Y2PdMn3Al4 in P-4m2 | HSE06 (remark: another spin order may be lower) | total magnetic moment 12.36 μB/formula unit
orthorhombic K2NaGaP2 in Ibam | r²SCAN | total magnetic moment 0.00 μB/formula unit